DFT results

We ran r2SCAN+rVV10 on RbBiCl2F2 in P21/m and found that its cell volume is 308.3 Å³ and its number of formula units Z is 2.
When LiMnAsO5 in P-1, triclinic is calculated with PBE+U, the volume of the unit cell (16 atoms) is 174.7 Å³ and the volume per atom is 10.92 Å³.